Computed values

- SrZr(BO₃)₂ (R3̄, No. 148): r²SCAN unit cell volume (hexagonal axes) 367.5 Å³, number of atoms in the cell 30
- Ga₂AlPBi₂ (I4̄m2, No. 119): OFR2 cell volume V (12 atoms) 327.1 Å³, volume per atom 27.26 Å³
- Sr₃Ir₂Sn₂ (Pbcm, No. 57): r2SCAN+rVV10 cell volume (28 atoms) 743.7 Å³, volume per atom 26.56 Å³
- α-BeH2 (Ibam): RPBE volume of the conventional unit cell 310.3 Å³, number of atoms in the cell 36, volume per atom 8.620 Å³
- AgBSe2 (I-42d): PBEsol unit cell volume (16 atoms) 298.0 Å³
- Zr₄IrCu (I422, No. 97): r²SCAN conventional cell volume 233.5 Å³, number of formula units Z 2
- Au₆NiBi (P4/mmm, No. 123): HSE06 unit-cell volume 145.3 Å³, number of atoms in the cell 8
- ZrSiO₄ (C2/c, No. 15): rigid-ion Morse (force field) volume of the unit cell (24 atoms) 238.4 Å³
- Na₄NiPtSe₄ (Cm, No. 8): SevenNet-l3i5 (machine-learned potential) unit-cell volume 454.9 Å³, number of atoms in the cell 20
- In₃Te₄ (P3̄m1, No. 164): rev-vdW-DF2 conventional cell volume (Z = 1) 251.9 Å³
- cubic ZrO₂ (Fm3̄m, No. 225): PBEsol cell volume V (Z = 4) 129.6 Å³, volume per atom 10.80 Å³
- CsNaFe₂S₄ (P2₁, No. 4): r²SCAN unit cell volume 405.9 Å³, number of formula units Z 2, volume per atom 25.37 Å³